Computed values

Cs2O in Fm-3m by MACE-MPA-0 (machine-learned potential) -> cell volume V 384.6 Å³, number of formula units Z 4, volume per atom 32.05 Å³
CuSnO3 in Cc by r²SCAN+U -> unit cell volume (Z = 4) 223.6 Å³
PbSc2B2O7 in R32 by MACE-MPA-0 (machine-learned potential) -> cell volume V (hexagonal axes) 618.7 Å³, number of formula units Z 3, volume per atom 17.19 Å³
GdAl2 in Fd-3m by HSE06+D3 -> volume of the conventional unit cell 466.8 Å³, number of formula units Z 8